Calculated properties

r2SCAN+D4 predicts that C5H2N3Cl (space group P1) has a volume of the conventional unit cell of 142.1 Å³ and a number of atoms in the cell of 11.

r2SCAN+rVV10 predicts that AlZnCu2Te4 (space group I-42m) has a conventional cell volume of 426.4 Å³ and a number of formula units Z of 2.

DFT (PBEsol) predicts that PbCaO3 (space group I4/mcm) has a cell volume (20 atoms) of 280.9 Å³ and a volume per atom of 14.04 Å³.

EAM (force field) gives WMo (space group P21/m) a unit-cell volume of 63.38 Å³ and a number of formula units Z of 2.

DFT-LDA gives Hf4RhCu (space group P4/mmm) a cell volume V of 105.8 Å³ and a number of atoms in the cell of 6.

PET-MAD-S 1.6 (machine-learned potential) gives AgCuKI3 (space group Pmm2) a volume of the conventional unit cell (Z = 1) of 201.7 Å³.

DFT (PBE) predicts that Pd6FeMn (space group Fm-3m) has a cell volume of 476.2 Å³ and a number of formula units Z of 4.

DFT (PBEsol) predicts that PdIrTi6 (space group Pm-3) has a volume of the conventional unit cell of 122.9 Å³ and a number of formula units Z of 1.

r2SCAN+U predicts that VOF (space group Pmn21) has a unit cell volume of 65.88 Å³ and a number of atoms in the cell of 6.

r2SCAN+rVV10 predicts that wurtzite CdTe (space group P63mc) has a conventional cell volume of 138.6 Å³ and a number of formula units Z of 2.

DFT (r2SCAN) predicts that SnCuBa (space group C2/m) has a volume of the unit cell (12 atoms) of 358.8 Å³.

MACE-MPA-0 (machine-learned potential) predicts that SnHfSiGeO7 (space group P1) has a cell volume V (Z = 1) of 149.4 Å³ and a volume per atom of 13.58 Å³.

r2SCANh predicts that TlNaS2 (space group Pna21) has a unit cell volume (16 atoms) of 449.8 Å³.

rev-vdW-DF2 gives W4As4I3Br (space group Pm) a unit-cell volume of 270.8 Å³ and a number of formula units Z of 1.

DFT (r2SCAN) predicts that NiBa5O2 (space group P-1) has a cell volume V (Z = 4) of 1448 Å³.

PET-OMat-S (machine-learned potential) predicts that CuNiRh (space group I4mm) has a cell volume of 74.25 Å³ and a number of formula units Z of 2.

vdW-DF2 predicts that SrWS4 (space group I41/a) has a volume of the unit cell (Z = 4) of 677.6 Å³.

r2SCAN+rVV10 gives CdIn2SnN4 (space group Pmc21) a cell volume V of 495.0 Å³ and a number of formula units Z of 4.

r2SCAN+rVV10 predicts that Ga2GeSb (space group I-42d) has a volume of the unit cell (16 atoms) of 407.2 Å³ and a volume per atom of 25.45 Å³.

DFT (r2SCAN) gives CuRhSr (space group C2/m) a volume of the conventional unit cell of 256.7 Å³ and a number of formula units Z of 4.

r2SCAN+rVV10 predicts that CsRbKH3 (space group P21/m) has a cell volume of 319.0 Å³ and a number of formula units Z of 2.

DFT (r2SCAN) gives RhBa2Ge (space group Amm2) a unit cell volume of 253.6 Å³ and a number of atoms in the cell of 8.

optB88-vdW gives Pb4V2O4(Se2O5)(SeO3)4 (space group Fdd2) a unit cell volume of 4010 Å³ and a number of atoms in the cell of 264.

rev-vdW-DF2 predicts that VZrMoS6 (space group P3m1) has a volume of the conventional unit cell of 168.7 Å³ and a number of atoms in the cell of 9.